Calculated properties

With r2SCAN, we obtain for FePd5Zn4 (No. 123) a net magnetic moment μ of 0.4 Bohr magnetons per atom.
With r2SCAN, we obtain for AsS3Y4 (No. 139) a net magnetic moment μ of 0.0 Bohr magnetons per atom.
Calculations on Mn3MoSe4 (No. 215) (at the lattice parameters of MoMn3Te4) with SOGGA (remark: doubtful) yield a net magnetic moment μ of 1.4 Bohr magnetons per atom.
With r2SCAN, we obtain for the (001) surface of CoNi (No. 12) (11.3 Å thick layer) a net magnetic moment μ of 1.3 Bohr magnetons per atom.
Calculations on Cu2HO3SSeY2 (No. 160) with r²SCAN+D4 yield a net magnetic moment μ of 0.0 Bohr magnetons per atom.
With r²SCAN+rVV10, we obtain for AgKTe3Zr (No. 11) a net magnetic moment μ of 0.0 Bohr magnetons per atom.
With r²SCAN+rVV10, we obtain for CeNa5S4 (No. 71) a net magnetic moment μ of 0.1 Bohr magnetons per atom.
With PBEsol, we obtain for Mg2VN3 (Cmc21) a net magnetic moment μ of 0.0 Bohr magnetons per atom.
With r²SCAN+rVV10, we obtain for In2PaSe4Tl (No. 10) a net magnetic moment μ of 0.1 Bohr magnetons per atom.
Calculations on thortveitite-type Mn2O7P2 with HSE06 yield a net magnetic moment μ of 0.9 Bohr magnetons per atom.
Calculations on PaHSI (R3m) with r²SCAN+rVV10 yield a net magnetic moment μ of 0.2 Bohr magnetons per atom.
With r2SCAN, we obtain for AgNaO6Ta2 (No. 12) a net magnetic moment μ of 0.0 Bohr magnetons per atom.
Calculations on Cs4PuF10 (C2/m) with r²SCAN+U yield a net magnetic moment μ of 0.3 Bohr magnetons per atom.
Calculations on BHf2N (No. 63) with rev-vdW-DF2 yield a net magnetic moment μ of 0.0 Bohr magnetons per atom.
Calculations on Er2S5Ti (No. 55) with r²SCAN+rVV10 (remark: 4f moments left out) yield a net magnetic moment μ of 0.0 Bohr magnetons per atom.
With r2SCAN, we obtain for CrS3V (No. 11) a net magnetic moment μ of 0.0 Bohr magnetons per atom.